Simulation summary

Task: estimate the revTPSS result for the (11-20) surface of In2Al3P5 (space group R3m) (4.0 Å film).
Answer: computed VBM–CBM gap 2.2 eV

Task: estimate the DFT (r2SCAN) result for the neutral V(La) defect in La₅Si₃ (space group I4/mcm) (Wyckoff 4c, x = 0, y = 0, z = 0, lanthanum-rich).
Answer: formation energy 0.8 eV

Task: estimate the DFT (r2SCAN) result for IrErGe₂ (space group Immm).
Answer: average interband contribution to Im(ε) in the 800–2500 nm range 24

Q: What does DFT (r2SCAN) give for SrCs₂P₂O₆ (space group R-3m)?
A: The energy above hull (E_hull) is 0.0 meV per atom, the cohesive energy per atom is 5.08 eV per atom and the volumetric mass density is 4.37 g cm⁻³.

Task: estimate the r²SCAN+rVV10 result for a tetragonal Pt₃Ge(211)/B2 ErMg(110) stack.
Answer: W_sep 4.03 J/m^2, shortest film–substrate distance 2.54 Å and contact potential difference 1.44 eV

Q: What does r²SCAN+rVV10 give for LaTe₃ (space group Cmcm)?
A: The Im ε_inter at ħω = 3 eV is 5.8 and the Im ε_inter at ħω = 5 eV is 8.7.

Q: What does hybrid DFT (HSE06) give for the (001) surface of CoPt2 (space group I41/amd) (22.9 Å film)?
A: The DOS near EF (about ±0.2 eV) is 0.424 states/eV per atom, the spin polarization ratio near the Fermi energy is -12.28 % and the highest spin moment of any atom is 2.678 μ_B.

Q: What does DFT (r2SCAN) give for ZnRh₄Hf₅ (space group P4/mmm)?
A: The Hf 5d electron count per atom (filled states) is 3.0, the band center ε_5d − EF of occupied Hf states is -3.03 eV, the Rh 4d electron count per atom (filled states) is 8.3, the band center ε_4d − EF of occupied Rh states is -3.43 eV, the Zn 3d electron count per atom (filled states) is 9.9 and the band center ε_3d − EF of occupied Zn states is -7.65 eV.

Task: estimate the DFT (r2SCAN) result for Sn₅Pt₅Zr₄Sc (space group R3m) (remark: metallic, and in good metals electrons carry most of the heat).
Answer: bulk-to-shear modulus ratio 2.34, speed of longitudinal sound waves 4.65 km/s, transverse acoustic velocity 2.43 km/s, Debye velocity 2.72 km/s, characteristic Debye temperature Θ 290 K and theoretical minimum κL 0.68 W/(m K)

Q: What does r²SCAN+rVV10 give for SnCa₃Se₄ (space group P4/mmm)?
A: The energy above hull (E_hull) is 22 meV per atom, the cohesive energy per atom is 4.47 eV per atom, the volumetric mass density is 4.40 g cm⁻³ and the DFT+SOC formation energy is -1.846 eV per atom.

Q: What does r²SCAN+SOC give for a CuNi₃(110) slab (space group P4/mmm) (3.5 Å thick)?
A: The computed VBM–CBM gap is 0.0 eV.

Task: estimate the r²SCAN+rVV10 result for Sn₃BiSe₆ (space group P2₁/m).
Answer: energy cost of exfoliation per unit area (ΔE_exf) 29.9 meV/Å^2, exfoliation energy 92 meV per atom, density of states D(EF) of the free-standing layer 0.24 per eV per atom, single-layer work function Φ 4.56 eV and out-of-plane distance between a layer's outermost nuclei 10.46 Å

Task: estimate the hybrid DFT (HSE06) result for the neutral Ga(La) defect in Ga₂LaSr (space group P-1) (supercell of 32 atoms).
Answer: DOS near EF (about ±0.4 eV) 0.498 states/eV per atom

Q: What does r²SCAN+rVV10 with HSE06 band edges give for cubic LaSn₃(110) deposited on cubic MgAl₂O₄(110) (remark: this method failed a lab check: a barrier's change between two metals on one substrate)?
A: The electron injection barrier is 2.92 eV and the hole injection barrier is 4.35 eV.

Task: estimate the r²SCAN + SOC result for In₈PtO₈ (space group Fm-3m) (remark: The undoped crystal's own electrons and holes change the coefficient by 10 μV/K or more up to 10¹⁸ per cm³ at 900 K, and the second set's often at heavier doping and lower temperature too. Those values hang on the gap, and on giving electrons and holes the same relaxation time. r2SCAN usually makes a gap too narrow. HSE06 gives these bands a gap of 1.66 eV).
Answer: relaxation-time-normalized electrical conductivity of the undoped crystal at 900 K 0.023 ×10¹⁸ per Ω m s

Q: What does r²SCAN+rVV10 with HSE06 band edges give for orthorhombic Nb₅B₆(010) deposited on cubic SrSe(100) (remark: this method failed a lab check: a barrier's change between two metals on one substrate)?
A: The electron injection barrier is 0.260 eV and the hole injection barrier is 2.68 eV.

Task: estimate the r²SCAN + SOC result for n-type conduction in WLu₂O₆ (space group P2/c) (remark: The electrons are so heavy that they may hop rather than move in bands, which the calculation assumes).
Answer: thermoelectric power at 900 K and a carrier density of 1e+18 cm⁻³ -813 μV K⁻¹, thermoelectric power at 900 K and a carrier density of 1e+19 cm⁻³ -615 μV K⁻¹, thermoelectric power at 900 K and a carrier density of 1e+20 cm⁻³ -416 μV K⁻¹ and thermoelectric power at 900 K and a carrier density of 1e+21 cm⁻³ -218 μV K⁻¹

Task: estimate the r²SCAN+U result for V₂Co₃O₈ (space group Cmc2₁) (at 600 kelvin).
Answer: upper cut-off frequency enclosing 50% of the integrated spectral thermal conductivity κ(ω) for 100 nm grains 75 1/cm and upper cut-off frequency enclosing 90% of the integrated spectral thermal conductivity κ(ω) for 100 nm grains 187 1/cm

Task: estimate the r²SCAN+U result for VScNaCl₆ (space group P-31c).
Answer: energy above hull (E_hull) 0.0 meV per atom and volumetric mass density 2.53 g cm⁻³

Q: What does DFT (r2SCAN) give for the a-Y₀.₆Zr₀.₄O₁.₇/GaN interface (remark: a learned potential made the glass)?
A: The mass density of the insulator is 5.171 g cm⁻³ and the insulator ε∞ is 4.077.

Task: estimate the DFT (r2SCAN) result for GaZnAg₂Sc₄ (space group R-3m) (remark: metallic, and in good metals electrons carry most of the heat).
Answer: bulk-to-shear modulus ratio 2.44, speed of longitudinal sound waves 4.86 km/s, transverse acoustic velocity 2.50 km/s, Debye velocity 2.80 km/s, characteristic Debye temperature Θ 311 K and theoretical minimum κL 0.76 W/(m K)

Q: What does DFT (r2SCAN) give for Pd₂As₂O₇ (space group C2/c)?
A: The mean atoms-in-molecules (AIM) charge on Pd is 1.03 e, the mean atoms-in-molecules (AIM) charge on As is 2.79 e and the mean atoms-in-molecules (AIM) charge on O is -1.09 e.

Q: What does r²SCAN with HSE06 band edges give for the Agᵢ defect in Ag₂CaO₄ (space group I4₁/a) (chemical potentials set by the host's decomposition products) (remark: further charges may be stable)?
A: The defect formation energy with EF halfway between the VBM and CBM is 2.71 eV.

Q: What does DFT (r2SCAN) give for AgSrO₂ (space group C2/m) (at 600 kelvin)?
A: The a-axis κph within one 100 nm crystallite is 2.7 W/(m K), the lattice contribution to the thermal conductivity along b within one grain of size 100 nm is 2.1 W/(m K) and the lattice thermal conductivity κL of an individual 100 nm crystallite along the c axis is 2.0 W/(m K).